Computed values

amorphous C53Si47 at 2.406 g/cm³ by r²SCAN+rVV10 (remark: a learned potential made the glass; the glass is under strong stress) => harmonic heat capacity (100 K) 0.183 J/(g K), harmonic heat capacity (150 K) 0.364 J/(g K), harmonic heat capacity (200 K) 0.531 J/(g K), harmonic heat capacity (250 K) 0.671 J/(g K), harmonic heat capacity (300 K) 0.783 J/(g K), harmonic heat capacity (400 K) 0.939 J/(g K)
melt-quenched amorphous Sb₂₂As₁₄Se₆₄ by r²SCAN+rVV10 (remark: a learned potential made the glass) => harmonic heat capacity (100 K) 0.211 J/(g K), harmonic heat capacity (150 K) 0.245 J/(g K), harmonic heat capacity (200 K) 0.260 J/(g K), harmonic heat capacity (250 K) 0.268 J/(g K), harmonic heat capacity (300 K) 0.273 J/(g K), harmonic heat capacity (400 K) 0.278 J/(g K)
melt-quenched amorphous 58.5Al₂O₃-30.2B₂O₃-11.3MgO (mol%) by r²SCAN+rVV10 (remark: a learned potential made the glass) => harmonic heat capacity (500 K) 1.08 J/(g K), harmonic heat capacity (600 K) 1.15 J/(g K)
melt-quenched amorphous C₄₀H₃₈Si₂₂ (mass density 1.772 g cm⁻³) by r²SCAN+rVV10 (remark: a learned potential made the glass) => harmonic heat capacity (500 K) 1.38 J/(g K), harmonic heat capacity (600 K) 1.51 J/(g K)
melt-quenched amorphous Ge₃₉As₂₂Te₃₉ by r²SCAN+rVV10 (remark: a learned potential made the glass) => harmonic heat capacity (100 K) 0.195 J/(g K), harmonic heat capacity (150 K) 0.227 J/(g K), harmonic heat capacity (200 K) 0.242 J/(g K), harmonic heat capacity (250 K) 0.249 J/(g K), harmonic heat capacity (300 K) 0.253 J/(g K), harmonic heat capacity (400 K) 0.258 J/(g K)
melt-quenched amorphous 87.6ZrO₂-12.4La₂O₃ (mol%) by r²SCAN+rVV10 (remark: a learned potential made the glass) => harmonic heat capacity (500 K) 0.493 J/(g K), harmonic heat capacity (600 K) 0.508 J/(g K)
amorphous As13Se56Te31 by r²SCAN+rVV10 (remark: a learned potential made the glass) => harmonic heat capacity (100 K) 0.204 J/(g K), harmonic heat capacity (150 K) 0.233 J/(g K), harmonic heat capacity (200 K) 0.246 J/(g K), harmonic heat capacity (250 K) 0.253 J/(g K), harmonic heat capacity (300 K) 0.257 J/(g K), harmonic heat capacity (400 K) 0.261 J/(g K)
amorphous Si59Na33B8 oxide by r²SCAN+rVV10 (remark: a learned potential made the glass) => harmonic heat capacity (500 K) 1.02 J/(g K), harmonic heat capacity (600 K) 1.08 J/(g K)
melt-quenched amorphous 80SnO₂-12SiO₂-8ZnO (mol%) by r²SCAN+rVV10 (remark: a learned potential made the glass) => harmonic heat capacity (500 K) 0.476 J/(g K), harmonic heat capacity (600 K) 0.494 J/(g K)
amorphous Si76N24 at 2.463 g/cm³ by r²SCAN+rVV10 (remark: a learned potential made the glass) => harmonic heat capacity (500 K) 0.875 J/(g K), harmonic heat capacity (600 K) 0.911 J/(g K)
amorphous W58Ni28Si14 by DFT-r2SCAN (remark: a learned potential made the glass) => harmonic heat capacity (500 K) 0.191 J/(g K), harmonic heat capacity (600 K) 0.192 J/(g K)
melt-quenched amorphous 34.2Ta₂O₅-33.6BaO-22.8SiO₂-9.4ZrO₂ (mol%) by r²SCAN+rVV10 (remark: a learned potential made the glass) => harmonic heat capacity (500 K) 0.387 J/(g K), harmonic heat capacity (600 K) 0.401 J/(g K)
melt-quenched amorphous 49.3La₂O₃-28.4SiO₂-22.4ZrO₂ (mol%) by r²SCAN+rVV10 (remark: a learned potential made the glass) => harmonic heat capacity (500 K) 0.436 J/(g K), harmonic heat capacity (600 K) 0.449 J/(g K)
melt-quenched amorphous 60.8SnO₂-17Ga₂O₃-22.2MgO (mol%) by r²SCAN+rVV10 (remark: a learned potential made the glass) => harmonic heat capacity (100 K) 0.174 J/(g K), harmonic heat capacity (150 K) 0.267 J/(g K), harmonic heat capacity (200 K) 0.341 J/(g K), harmonic heat capacity (250 K) 0.397 J/(g K), harmonic heat capacity (300 K) 0.438 J/(g K), harmonic heat capacity (400 K) 0.491 J/(g K)
amorphous Bi67W33 oxide by r²SCAN+rVV10 (remark: a learned potential made the glass; the cells have voids) => harmonic heat capacity (100 K) 0.137 J/(g K), harmonic heat capacity (150 K) 0.181 J/(g K), harmonic heat capacity (200 K) 0.213 J/(g K), harmonic heat capacity (250 K) 0.236 J/(g K), harmonic heat capacity (300 K) 0.254 J/(g K), harmonic heat capacity (400 K) 0.276 J/(g K)
melt-quenched amorphous 85TiO₂-10BaO-5ZrO₂ (mol%) by r²SCAN+rVV10 (remark: a learned potential made the glass) => harmonic heat capacity (100 K) 0.225 J/(g K), harmonic heat capacity (150 K) 0.356 J/(g K), harmonic heat capacity (200 K) 0.460 J/(g K), harmonic heat capacity (250 K) 0.538 J/(g K), harmonic heat capacity (300 K) 0.596 J/(g K), harmonic heat capacity (400 K) 0.671 J/(g K)
melt-quenched amorphous 64SiO₂-36GeO₂ (mol%) by r²SCAN+rVV10 (remark: a learned potential made the glass) => harmonic heat capacity (100 K) 0.240 J/(g K), harmonic heat capacity (150 K) 0.363 J/(g K), harmonic heat capacity (200 K) 0.464 J/(g K), harmonic heat capacity (250 K) 0.548 J/(g K), harmonic heat capacity (300 K) 0.617 J/(g K), harmonic heat capacity (400 K) 0.722 J/(g K)